First-principles data

Crystal	Symmetry	System	Functional	Longitudinal elastic constant supplied to AMSET [GPa]
CuSbTe2	P3m1	-	strained cells' stresses (r²SCAN+rVV10)	89
Y₂Se₃	#70	-	strained cells' stresses (r²SCAN+rVV10)	85
Ag₂MoO₄	#227	temperature: 900, bands: hse06, carriers: electrons, doping: 19	strained cells' stresses (r²SCAN)	99